compound; symmetry; theory; remark; formation energy per atom [eV atom⁻¹]
CuGa₆; Cmcm, no. 63; DFT (r2SCAN); -; 0.04
MgSbSe2Br; C2/m; DFT (LDA); doubtful: it includes the strain energy of another functional's geometry; -0.90
HfAu₃; Pmmn, no. 59; rev-vdW-DF2; -; -0.51
SrCa2Ag9; R-3m; DFT (r2SCAN); -; -0.23
Pd3Bi; Pmmn; DFT (r2SCAN); -; -0.24
Zn3CoFe8O16; P-4m2; r²SCAN+U; -; -1.68
RbHgInF₆; P312, no. 149; SevenNet-l3i5 (machine-learned potential); -; -2.30
RhSn₂; I4/mcm, no. 140; DFT (r2SCAN); -; -0.35
Ir₃Au; R3̄m, no. 166; DFT (r2SCAN); -; 0.17
WMo2S6; P-6m2; r²SCAN+rVV10; -; -0.96
Ca2ZnSi; P21/m; DFT (r2SCAN); -; -0.46
MnRuRh4; P4/mmm; DFT (r2SCAN); -; -0.12
Ca2Ir3As; R-3m; DFT-PBEsol; -; -0.51
ordered Cs₁₄Hg₀.₅Zn₃.₅P₇; R3, no. 146; hybrid DFT (HSE06); -; -0.39
Rb4SCl2; I41/amd; r²SCAN+rVV10; -; -1.79
BiZrO₄; Cmmm, no. 65; DFT (r2SCAN); -; -2.30
Y₂Cu₃Ga₅; P4̄m2, no. 115; DFT (r2SCAN); -; -0.51
MgRhF₆; P312, no. 149; DFT (r2SCAN); -; -2.50
BaMgNF; P4/nmm, no. 129; DFT (r2SCAN); -; -2.00
ordered Cs₀.₅K₁.₅Te; Pmc2₁, no. 26; r²SCAN+rVV10; -; -1.23
AgIn2; P63/mmc; hybrid DFT (HSE06); -; -0.01
Sr₃Hg₂Sb₄; C2/m, no. 12; r²SCAN+rVV10; -; -0.82
CuCrHfS₄; P2/m, no. 10; DFT (r2SCAN); -; -1.17
Heusler Ru₂MnGa; Fm3̄m, no. 225; DFT (r2SCAN); -; -0.33